Computed values

Crystal; Space group; System; Method; Mean electron effective mass [electron masses]
Ba2GdTaO6; Fm-3m; -; r2SCAN; 0.62
Lu8O8H7F; R3m; at 10 GPa; HSE06; 0.83
LaCoIrO₆; P312; -; r2SCAN+U; 8.00
FrAcSe₂; R3̄m; -; r2SCAN+rVV10; 0.51
SrMgYTaO6; F-43m; -; MS2; 0.97
CaCu₃O₄; Cmmm; -; r2SCAN; 1.20
BaNdAuSe₂S; Cmcm; -; r2SCAN+rVV10; 0.74
AgPd₂O₃; P3̄m1; -; r2SCAN; 0.68
MgSb2O6; C2/m; -; HSE06; 0.33
ZrHTeCl; R3m; -; r2SCAN+rVV10; 0.95
NaZn(BH₄)₃; P2₁/c; -; r2SCAN; 1.40
HgSiPH; P3m1; -; MN15-L; 0.22
KRbZnSe₂; Ima2; -; LDA; 0.21
SrSn5Se6; C2/m; -; r2SCAN+rVV10; 0.15
SrHfF₆; Fm3̄m; -; r2SCAN; 0.67
Na₃La₃SnS₈; R3̄m; -; r2SCAN+rVV10; 0.40